DFT results

Within r2SCAN, tetragonal La2Cu3Zn5 in P-4m2, #115 is found to have a unit-cell volume of 184.7 Å³ and a number of formula units Z of 1.
Within r2SCAN, rhombohedral Sc4SbS3 in R-3m, #166 is found to have a unit-cell volume (hexagonal axes) of 465.4 Å³ and a number of formula units Z of 3.
Within PBE, trigonal SnSi3 in P3, #143 is found to have a unit-cell volume (12 atoms) of 285.3 Å³.
orthorhombic NbWB2 in Amm2, #38 was studied in r2SCAN+rVV10, where its unit-cell volume equals 86.16 Å³ and its number of atoms in the cell equals 8.
Within r2SCAN+rVV10, orthorhombic CdZn2Sn3N6 in C222, #21 is found to have a unit-cell volume (24 atoms) of 336.5 Å³.
Within rev-vdW-DF2+U, cubic GeTiO3 is found to have a unit-cell volume (Z = 1) of 59.36 Å³.
monoclinic Cs3BP2 in C2/c, #15 was studied in r2SCAN+rVV10, where its unit-cell volume (24 atoms) equals 864.5 Å³.
orthorhombic LaPdInGa2 in F222, #22 was studied in PBEsol, where its unit-cell volume equals 408.8 Å³, its number of formula units Z equals 4 and its volume per atom equals 20.44 Å³.
rhombohedral SiO2 in R32, #155 was studied in r2SCAN, where its unit-cell volume (hexagonal axes) equals 431.2 Å³ and its number of formula units Z equals 9.
Within PBEsol, trigonal Ir2BiO6 in P-31m, #162 (remark: not the ground state) is found to have a unit-cell volume (Z = 1) of 114.3 Å³.
Within PBEsol, orthorhombic Zr2Zn3Al2Sn in F222, #22 is found to have a unit-cell volume (64 atoms) of 1096 Å³.
tetragonal HfTaH4 in P4/mmm, #123 was studied in r2SCAN, where its unit-cell volume equals 48.78 Å³, its number of formula units Z equals 1 and its volume per atom equals 8.130 Å³.
Within SevenNet-l3i5 (machine-learned potential), orthorhombic Zr2Cr2CN3 in Imm2, #44 is found to have a unit-cell volume (16 atoms) of 172.6 Å³.
orthorhombic Cd2TiSe2S2 in Fmm2, #42 was studied in PBEsol, where its unit-cell volume (Z = 4) equals 735.7 Å³ and its volume per atom equals 26.28 Å³.
CdAl2S4 in I-42m was studied in r2SCAN, where its unit-cell volume (Z = 2) equals 315.0 Å³.
trigonal ScGa2F9 in P-3m1, #164 was studied in PBEsol (remark: doubtful: two programs disagree under PBEsol), where its unit-cell volume (Z = 1) equals 172.6 Å³ and its volume per atom equals 14.39 Å³.
Within EAM (force field), trigonal Fe2Ni in P-3m1, #164 is found to have a unit-cell volume (3 atoms) of 32.95 Å³ and a volume per atom of 10.98 Å³.
Within PBE+D3(BJ), PbCdSSe in P3m1 is found to have a unit-cell volume (8 atoms) of 229.8 Å³.
MgCu2-type SrPt2 was studied in PBEsol, where its unit-cell volume (24 atoms) equals 466.8 Å³.
hexagonal SiS2 in P6_222, #180 was studied in r2SCAN, where its unit-cell volume (9 atoms) equals 236.6 Å³.
monoclinic Li2Al2Se3Te in C2, #5 was studied in LDA, where its unit-cell volume equals 378.4 Å³ and its number of atoms in the cell equals 16.
monoclinic InNbP2Cl2 in P2/m, #10 was studied in vdW-DF-C09, where its unit-cell volume equals 128.5 Å³ and its number of atoms in the cell equals 6.
tetragonal LiCd2GaSe4 in I-42m, #121 was studied in vdW-DF-C09, where its unit-cell volume (16 atoms) equals 419.1 Å³.
Within WC, OsAgS3 in R3c is found to have a unit-cell volume (hexagonal axes) of 525.1 Å³, a number of atoms in the cell of 30 and a volume per atom of 17.50 Å³.